Computed values

Crystal & Symmetry & Functional & Result \\
\hline
K3NpCl7 & Cm, No. 8 & r²SCAN+rVV10 & hole mass (at 18° from the normal to the ab plane) 49 m_e \\
TaNS & C2/m, No. 12 & r²SCAN+D3(BJ)-ATM & lowest optical phonon at the zone centre (negative if imaginary) 21.76 cm⁻¹; mean electronic relative permittivity 7.364; long-wavelength refractive index (mean over directions) 2.714 \\